Calculated properties

SrPbO2 [Pmc2_1]; LDA (remark: doubtful); orientationally averaged effective hole mass (harmonic average) 0.381 m_0
Ga5As4P [Imm2]; GLLB-SC; orientationally averaged effective hole mass (harmonic average) 0.138 m_0
monoclinic WO3 [P2_1/c], +1.5% shear strain between [010] and [001]; r2SCAN; orientationally averaged effective hole mass (harmonic average) 2.021 m_0; strain energy Es 2.529 meV/atom
ordered Mg0.2Zn0.8O [Immm], +1% biaxial strain in the (001) plane; PBEsol (remark: doubtful); orientationally averaged effective hole mass (harmonic average) 0.883 m_0
AuBGeS4 [I-4]; r2SCAN; orientationally averaged effective hole mass (harmonic average) 1.299 m_0; GH 12.42 GPa; Young's modulus (Voigt–Reuss–Hill average) 34.99 GPa; elastic constant C11 90.50 GPa; elastic constant C12 36.19 GPa
PbCdF4 [P4/mmm], at 10 GPa; PBEsol; orientationally averaged effective hole mass (harmonic average) 2.094 m_0
Cu2MnCl4 [I-4]; PBEsol; orientationally averaged effective hole mass (harmonic average) 1.263 m_0; largest atomic spin magnetic moment 4.164 μ_B; GH 4.95 GPa; Young's modulus (Voigt–Reuss–Hill average) 14.13 GPa; elastic constant C11 36.78 GPa; elastic constant C12 31.89 GPa
Ga3AlPAs3 [P3m1], +2% biaxial strain in the (10-10) plane, other dimensions held; SCAN+rVV10; orientationally averaged effective hole mass (harmonic average) 0.150 m_0
YInSe2 [R-3m]; PBEsol; orientationally averaged effective hole mass (harmonic average) 0.187 m_0; GH 25.36 GPa; Young's modulus (Voigt–Reuss–Hill average) 63.46 GPa; elastic constant C11 74.23 GPa; elastic constant C12 19.91 GPa
C2H6Zn [P2_1/c]; HSE06+D3 (remark: doubtful); orientationally averaged effective hole mass (harmonic average) 1.940 m_0
Cs2MgICl3 [Immm]; HSE06; orientationally averaged effective hole mass (harmonic average) 1.324 m_0
Ca4Mg2As2BiSb [Cm], +1% uniaxial strain along [001]; r2SCAN; orientationally averaged effective hole mass (harmonic average) 0.458 m_0